Computed values

Q: What does DFT-r2SCAN give for Mg2Pd3In3 [P63/mcm]?
A: The bulk elastic modulus is 86 GPa.

Task: estimate the DFT-r2SCAN result for Ba2RhGa3 [P63/mmc].
Answer: bare plasma frequency ω_pl 3.45 eV, rms electron group velocity at E_F 4.27 ×10⁵ m/s, ρλ 19.0 ×10⁻¹⁶ Ω m², lowest plasma frequency ω_p 3.43 eV, maximum plasma frequency 3.49 eV and resistivity–mean free path product along the best axis 18.2 ×10⁻¹⁶ Ω m²

Q: What does DFT-r2SCAN give for Na2B2S7 [C2/c]?
A: The distance to the convex hull is 1 meV/atom, the cohesive energy per atom is 3.87 eV atom⁻¹ and the crystallographic density D_x is 2.20 g/cc.

Task: estimate the DFT-r2SCAN result for Sr2Ag3AuGa4 [P-4m2].
Answer: DOS at E_F 0.43 per eV per atom